Computed values

FeCo$_2$Ge$_2$ in Pmma, #51 by DFT-r2SCAN => cell volume V 126.3 Å³, number of formula units Z 2, volume per atom 12.63 Å³
MgCdZnS$_3$ in P6$_3$mc, #186 by r2SCAN+rVV10 => unit cell volume 267.0 Å³, number of formula units Z 2, volume per atom 22.25 Å³
WFe2Rh5 in I4/mmm by DFT-r2SCAN => cell volume V (Z = 2) 217.9 Å³
NiAgCu$_2$ in I$\bar{4}$m2, #119 by DFT-r2SCAN => cell volume 101.1 Å³, number of formula units Z 2
Cs4RbNaAs2 in P-6m2 by r2SCAN+rVV10 => unit cell volume (8 atoms) 335.5 Å³
MgCdZn$_2$S$_4$ in I$\bar{4}$2m, #121 by DFT-PBEsol => volume of the unit cell 340.8 Å³, number of formula units Z 2
ZnGeN$_2$ in P2$_1$/c, #14 by DFT-r2SCAN => unit cell volume 191.2 Å³, number of formula units Z 4
La$_4$H$_8$Br$_3$Cl in Pm, #6 by BEEF-vdW => cell volume V 310.7 Å³, number of atoms in the cell 16
InAsTe3 in Pnma by r2SCAN+rVV10 => cell volume V (20 atoms) 629.8 Å³
ZrNb$_3$O$_8$ in Cm, #8 by SevenNet-l3i5 (machine-learned potential) => cell volume V 347.2 Å³, number of atoms in the cell 24, volume per atom 14.47 Å³
Sn2SSe3 in P2/m by r2SCAN+D3(BJ) => cell volume V (12 atoms) 305.6 Å³
Ni$_2$V$_3$SbO$_8$ in C2, #5 by PBE+U => volume of the unit cell (Z = 2) 335.2 Å³
Ru4AlSi3 in R-3m by DFT-r2SCAN => unit cell volume (hexagonal axes, 24 atoms) 299.3 Å³, volume per atom 12.47 Å³
Zr$_5$Pb$_3$ in P6$_3$/mcm, #193 by r2SCAN+D3 => volume of the conventional unit cell (Z = 2) 371.7 Å³
Ca$_2$Al$_2$Te$_5$ in P$\bar{3}$m1, #164 by PBEsol+D3(BJ) => unit cell volume 275.3 Å³, number of atoms in the cell 9, volume per atom 30.59 Å³
NaLi$_2$ScP$_2$ in P$\bar{3}$m1, #164 by DFT-PBEsol => unit cell volume (6 atoms) 98.25 Å³